compound  symmetry  case  theory  result  measured
HfTiFe4  F-43m  -  r2SCAN  computed band gap with spin-orbit coupling 0.00 eV  -
Hf3CoAl3Si2  P-62m  -  r2SCAN  computed band gap with spin-orbit coupling 0.00 eV  -
SrTeSe₂  Pm, no. 6  -  HSE06  computed band gap with spin-orbit coupling 0.00 eV  -
HgMg₃  R32, no. 155  -  r2SCAN  computed band gap with spin-orbit coupling 0.00 eV  HgMg3 (hP8 (Na3As), P63/mmc): band gap = 0 eV (a metal, no gap)
GaₓB₁₋ₓN (x = 0.923)  F4̄3m, no. 216  randomly substituted solid solution  HSE06  computed band gap with spin-orbit coupling 3.24 eV  -
Au₂Ag₂La  I4/mmm, no. 139  -  r2SCAN  computed band gap with spin-orbit coupling 0.00 eV  -
Cu0.75Ag0.25AlTe2  I-42d  random alloy  HSE06  computed band gap with spin-orbit coupling 2.03 eV; computed gap bowing 0.24 eV  -
VCoTe₄  P2/m, no. 10  -  r2SCAN+rVV10  computed band gap with spin-orbit coupling 0.00 eV  -
ZnTiₓGe₁₋ₓO₃ (x = 0.625)  R3̄, no. 148  randomly substituted solid solution  HSE06  computed band gap with spin-orbit coupling 4.74 eV  -
Sn₂Ag₂Sr₂Ba  R3̄m, no. 166  -  HSE06  computed band gap with spin-orbit coupling 0.00 eV  -
iridium diselenide  Pnma, no. 62  -  HSE06  computed band gap with spin-orbit coupling 0.00 eV  IrSe2 (orthorhombic, Pnma): optical gap = 1.0 eV (polycrystal, p-type, approximate value)
Nb₄ZrHf  F4̄3m, no. 216  -  r2SCAN  computed band gap with spin-orbit coupling 0.00 eV  -